* tetragonal Al₄AuBa₂Ga₃ (#115): r²SCAN Ba 5d partial density of states at the Fermi level per eV per Ba atom 0.44, Au 5d partial density of states at the Fermi level per eV per Au atom 0.12, Ga 4s partial density of states at the Fermi level per eV per Ga atom 0.032, Ga 4p partial density of states at the Fermi level per eV per Ga atom 0.32, Al 3p partial density of states at the Fermi level per eV per Al atom 0.32
* rhombohedral Mg₂SSe₄Zn₃ (#160), biaxially strained by +1.6% in the (101̄0) plane, cell otherwise fixed: GGA-PBEsol min. optical phonon freq. at Γ (imag. as negative) 35.91 cm⁻¹
* cubic CoNi₄Zr (#216): r²SCAN colour parameter L* 82, CIE a* 3, CIELAB b* 9, C* value in CIELAB color space 9
* tetragonal IrMn (#123), biaxially strained by +1.5% in the (001) plane, cell otherwise fixed: DFT-LDA ⟨σ∥⟩ (tension positive) 9.472 GPa
* orthorhombic Li₄N₃Ta (#73), T/K = 600: r²SCAN κph ∥ a 3.5 W/m-K, κph ∥ b 3.2 W/m-K, lattice thermal conductivity along the c axis 3.1 W/m-K
* tetragonal BiFS₂Sr (#129): r²SCAN + spin-orbit coupling valence-band spin splitting Δv 0.00 meV, valence-band spin-splitting coefficient α 0.00 eV Å, SOC-induced conduction-band spin splitting 0.00 meV, conduction-band spin-splitting coefficient α 0.00 eV Å
* orthorhombic Ca₃Ga₃Si₂ (#63): r²SCAN real part ε1 of the complex permittivity for 633 nm light 7.1, imaginary permittivity ε″ at 633 nm 15
* hexagonal Ga₄Mg₇ (#187): r²SCAN formation energy per atom -0.1 eV per atom
* orthorhombic Ag₆BaO₄ (#52): r²SCAN electron effective mass along [010] 0.87 mₑ, electron effective mass along the a axis 1.1 mₑ, me*[001] 2.5 mₑ
* tetragonal Au₅Cu (#123): r²SCAN min. optical phonon freq. at Γ (imag. as negative) 34.20 cm⁻¹
* orthorhombic Cs₂S₂ (#71): r²SCAN+rVV10 F_vib(50 K) 20 meV/atom, F_vib(100 K) 11 meV/atom, F_vib(200 K) -22 meV/atom, F_vib(298 K) -65 meV/atom, F_vib(600 K) -243 meV/atom, F_vib(1000 K) -538 meV/atom
* cubic Cu₂O (110)/rhombohedral GeTe (112̄0) interface: r²SCAN+rVV10 with HSE06 band edges electron barrier from GeTe into Cu₂O 0.69 eV
* amorphous 77In₂O₃-23GeO₂ (mol%): r²SCAN (remark: a learned potential made the glass) static relative permittivity 14.573
* hexagonal AuSn (101̄1)/cubic GaN (110), fit 2: r²SCAN+rVV10 shortest interatomic distance across the interface 2.20 Å, interface dipole potential -0.0770 eV
* TiZn5 (Immm): r²SCAN Ti-site Vzz -2.60 ×10²¹ V/m², Ti quadrupolar asymmetry parameter ηQ 0.64, absolute value of the nuclear quadrupole coupling constant of titanium 15.5 MHz, highest ν_NQR(Ti) 3.18 MHz
* K2Fe(CO3)2 (C2/m): r²SCAN+U ΔE_hull 0.0 meV/atom, crystal density 3.14 g/cc
* SrCaSiO4 (P21/m), (001) surface, ending in Sr over O, from the bulk band edges: HSE E_vac − E_VBM 4.6 eV
* tetragonal BaGa₂In₆ (#123): r²SCAN ε″ (interband, 0.5 eV) 157, ε″ (interband, 0.75 eV) 84, ε″ (interband, 1 eV) 52, ε″ (interband, 1.25 eV) 48, ε″ (interband, 1.5 eV) 46, ε″ (interband, 2 eV) 28
* FeCo5Ga2 (I4/mmm): r²SCAN+rVV10 bulk modulus B 186 GPa
* trigonal ordered Ge₀.₂₅Si₀.₇₅O₂ (#154), point defect P_{Si}, 3a: 0.73, 0, 2/3, at the allowed chemical potentials giving the lowest defect E_f: r²SCAN with HSE06 band edges formation energy in the +1 charge state with the Fermi level at the valence band maximum -3.51 eV, formation energy in the 0 charge state with the Fermi level at the valence band maximum 1.97 eV, formation energy in the -1 charge state with the Fermi level at the valence band maximum 6.83 eV
* trigonal ordered Hf₀.₂Ti₀.₈Te₂ (#164): r²SCAN+rVV10 formation energy per atom -0.9 eV per atom
* tetragonal Al₅NbRh₄ (#123), cell parameters taken from NbNi₄Al₅: HSE density of electronic states g(E) within roughly 0.2 eV on either side of the Fermi level 0.216 states/eV per atom
* rhombohedral C₂CaO₆Tl₂ (#166): r²SCAN+rVV10 shifted to the HSE06 gap optical absorption edge at 1 μm⁻¹ (direct transitions only) 4.95 eV, computed absorption threshold measured from the band-gap energy 0.02 eV, optical absorption edge at 10 μm⁻¹ (direct transitions only) 5.00 eV, 589 nm absorption coefficient due to k-conserving transitions 0.00 per μm, ideal PCE at 0.5 μm absorber thickness (direct transitions only) 0.0 %
* rhombohedral Cu₃FeS₈ (#148): r²SCAN average partial charge on copper by Bader partitioning 0.67 e, average partial charge on iron by Bader partitioning 0.86 e, average partial charge on sulfur by Bader partitioning -0.36 e